DFT results

Crystal; Symmetry; observed; Theory; Result
InSn2I4Cl; Fmm2, #42; -; r2SCAN+rVV10; "density ρ 5.23 g cm⁻³; energy above the lowest-energy combination of other phases 39 meV/atom; cohesive energy 2.71 eV/atom"
Zr2RuAl3; P63/mmc, #194; -; r2SCAN; "density ρ 5.90 g cm⁻³; cohesive energy 5.43 eV/atom; D(E_F) 0.58 per eV per atom"
CsV3O6(SeO3)(TeO3); P63, #173; -; PBEsol; density ρ 4.45 g cm⁻³
Ce2Mn2Zn15; R-3m, #166; -; r2SCAN; "density ρ 7.40 g cm⁻³; energy above the lowest-energy combination of other phases 10 meV/atom; cohesive energy 2.17 eV/atom; D(E_F) 0.41 per eV per atom"
Mn2FeH2; I4/mmm, #139; -; r2SCAN; "density ρ 6.19 g cm⁻³; energy above the lowest-energy combination of other phases 122 meV/atom; cohesive energy 3.10 eV/atom; D(E_F) 0.64 per eV per atom"
AgI; P63/mmc, #194; "AgI (iodargyrite, P63mc): density 5.683 g/cm³ (X-ray); AgI (phase not stated): cohesive energy 108.3 kcal/mol"; r2SCAN+rVV10; "density ρ 6.89 g cm⁻³; energy above the lowest-energy combination of other phases 23 meV/atom; cohesive energy 2.56 eV/atom"
Li2ZrS3; C2/m, #12; -; r2SCAN+D3; "density ρ 3.17 g cm⁻³; energy above the lowest-energy combination of other phases -81 meV/atom"
AgCo2CrSe4; C2/m, #12; -; r2SCAN; "density ρ 5.56 g cm⁻³; cohesive energy 3.65 eV/atom"